First-principles data

Sc6PdTe2 (P-62m) was studied in r2SCAN, where its mass density equals 5.24 g/cc, its cohesive energy Ec equals 4.48 eV per atom and its electronic DOS g(EF) equals 1.019 per eV per atom.

Within r²SCAN+rVV10, a-Sb0.5Se0.5 (remark: a learned potential made the glass) is found to have a ρ of 5.417 g/cc, a modulus of elasticity of 21.738 GPa, an average atomic coordination of 2.636, a mean nearest-neighbour bond distance of 2.701 Å and a formation energy per atom (E_form) of -0.127 eV per atom.

Zr5TaC6 (C2/m) was studied in r2SCAN, where its mass density equals 7.74 g/cc, its energy above the convex hull of competing phases equals -6 meV/atom, its cohesive energy Ec equals 7.82 eV per atom and its electronic DOS g(EF) equals 0.17 per eV per atom.

Bi2SbSe5 (P2/c) was studied in r²SCAN+rVV10, where its mass density equals 6.80 g/cc and its electronic DOS g(EF) equals 0.01 per eV per atom.

Within r2SCAN, Sr9In3O2 (P-3m1) is found to have a mass density of 4.37 g/cc.

Mn2VS4 (P-1) was studied in r2SCAN, where its mass density equals 3.88 g/cc, its energy above the convex hull of competing phases equals 24 meV/atom and its cohesive energy Ec equals 4.35 eV per atom.

Hf3Zr3FeGa2 (P-62m) was studied in r2SCAN, where its mass density equals 9.45 g/cc.

Fe2Cr3O12 (P-1) was studied in r²SCAN+U, where its mass density equals 3.34 g/cc and its energy above the convex hull of competing phases equals 18 meV/atom.

TlSe-type TlInS2 was studied in r2SCAN, where its mass density equals 6.09 g/cc, its energy above the convex hull of competing phases equals 18 meV/atom and its cohesive energy Ec equals 3.28 eV per atom.

Zr3Ir2Zn (Pmma) was studied in r2SCAN (remark: elastically unstable), where its mass density equals 11.1 g/cc.

ZrNb9 (P4/mmm) was studied in r2SCAN, where its mass density equals 8.338 g/cc, its average nearest-neighbor distance ⟨dNN⟩ equals 2.858 Å, its lattice constant a equals 3.320 Å, its lattice constant c equals 16.75 Å and its avg. NN distance at the Zr site (8 neighbors) equals 3.015 Å.

Pb15FeS48 (Cm) was studied in r²SCAN+rVV10, where its mass density equals 4.74 g/cc, its energy above the convex hull of competing phases equals 99 meV/atom and its cohesive energy Ec equals 3.35 eV per atom.

Within a learned potential, amorphous MgO/Al2O3/La2O3-doped SiO2 (7.7 mol% MgO, 5.5 mol% Al2O3 and 4.4 mol% La2O3) is found to have a ρ of 2.611 g/cc, an atomic number density ρ0 of 67.595 atoms/nm³ and a mean cationic coordination number of 4.269.

Within r2SCAN, Fe6CoGe (R-3m) is found to have a mass density of 8.20 g/cc, an energy above the convex hull of competing phases of 20 meV/atom, a cohesive energy Ec of 4.66 eV per atom and an electronic DOS g(EF) of 0.54 per eV per atom.

FeZn3 (Pm-3m) was studied in r2SCAN, where its mass density equals 8.04 g/cc, its energy above the convex hull of competing phases equals 2 meV/atom, its cohesive energy Ec equals 2.29 eV per atom and its electronic DOS g(EF) equals 0.35 per eV per atom.

Ca2LaAu3 (P2_1/m) was studied in r2SCAN, where its mass density equals 8.61 g/cc, its energy above the convex hull of competing phases equals 16 meV/atom, its cohesive energy Ec equals 3.92 eV per atom and its electronic DOS g(EF) equals 0.59 per eV per atom.

Within r²SCAN+rVV10, LaYNi2Te5 (P2_1/m) is found to have a mass density of 6.84 g/cc, an energy above the convex hull of competing phases of 67 meV/atom, a cohesive energy Ec of 4.45 eV per atom and an electronic DOS g(EF) of 0.37 per eV per atom.

VAl8 (I4/mmm) was studied in PBEsol, where its mass density equals 3.156 g/cc, its average nearest-neighbor distance ⟨dNN⟩ equals 2.730 Å, its lattice constant a equals 8.598 Å, its lattice constant c equals 3.797 Å and its avg. NN distance at the V site (12 neighbors) equals 2.746 Å.

zinc-blende GeSi (F-43m) was studied in r2SCAN, where its mass density equals 3.92 g/cc, its energy above the convex hull of competing phases equals 13 meV/atom and its cohesive energy Ec equals 4.26 eV per atom.

Within r2SCAN, Ni4SiB (P2_1/m) is found to have a mass density of 7.71 g/cc, an energy above the convex hull of competing phases of 60 meV/atom, a cohesive energy Ec of 5.27 eV per atom and an electronic DOS g(EF) of 0.32 per eV per atom.

Hf3NbH8 (Pm-3m) was studied in r2SCAN, where its mass density equals 10.41 g/cc, its energy above the convex hull of competing phases equals 16 meV/atom, its cohesive energy Ec equals 4.14 eV per atom and its electronic DOS g(EF) equals 0.40 per eV per atom.

Experimentally, CaH2 (Pnma) has a density of 1.9 g/cm³ (298 K) and a cohesive energy of 2.75 eV per atom. cotunnite-type CaH2 (Pnma) was studied in r2SCAN, where its mass density equals 1.98 g/cc, its energy above the convex hull of competing phases equals -350 meV/atom and its cohesive energy Ec equals 2.92 eV per atom.

ZnBe3MoN4 (R3m) was studied in r2SCAN, where its mass density equals 5.36 g/cc, its energy above the convex hull of competing phases equals 59 meV/atom and its cohesive energy Ec equals 5.02 eV per atom.

amorphous Ge25Se38Te37 was studied in r²SCAN+rVV10 (remark: a learned potential made the glass), where its ρ equals 4.795 g/cc, its modulus of elasticity equals 16.446 GPa, its average atomic coordination equals 2.527, its mean nearest-neighbour bond distance equals 2.518 Å and its formation energy per atom (E_form) equals -0.077 eV per atom.

Zr3Te2 (I4/mmm) was studied in optB86b-vdW, where its mass density equals 7.01 g/cc, its energy above the convex hull of competing phases equals 54 meV/atom and its electronic DOS g(EF) equals 0.56 per eV per atom.

RuPd3P5 (Pc) was studied in r²SCAN+rVV10, where its mass density equals 6.82 g/cc, its energy above the convex hull of competing phases equals 76 meV/atom, its cohesive energy Ec equals 4.69 eV per atom and its electronic DOS g(EF) equals 0.20 per eV per atom.

Zn2Sn2Ge2P2BiAs (P1) (2 + 2 superlattice) was studied in r2SCAN, where its mass density equals 6.095 g/cc, its average nearest-neighbor distance ⟨dNN⟩ equals 2.485 Å, its lattice constant a equals 4.066 Å, its lattice parameter b equals 6.375 Å, its lattice constant c equals 18.12 Å and its avg. distance from As to its 4 NNs equals 2.604 Å.

Ru9Rh (P-6m2) was studied in PBEsol, where its mass density equals 12.62 g/cc, its average nearest-neighbor distance ⟨dNN⟩ equals 2.622 Å, its lattice constant a equals 2.691 Å, its lattice constant c equals 21.26 Å and its avg. NN distance at the Rh site (12 neighbors) equals 2.681 Å.

Within r²SCAN+U, CuNiPdO4 (Imma) is found to have a mass density of 6.46 g/cc and an energy above the convex hull of competing phases of 25 meV/atom.

Cu2RhO2F (P-3m1) was studied in r2SCAN, where its mass density equals 6.73 g/cc, its energy above the convex hull of competing phases equals 182 meV/atom and its cohesive energy Ec equals 4.11 eV per atom.

Within r2SCAN, Ti9In4C6 (R-3m) is found to have a mass density of 6.04 g/cc, an energy above the convex hull of competing phases of 18 meV/atom, a cohesive energy Ec of 5.95 eV per atom and an electronic DOS g(EF) of 0.32 per eV per atom.

Within r²SCAN+rVV10, a-As21Ge34Se45 (remark: a learned potential made the glass) is found to have a ρ of 4.54 g/cc.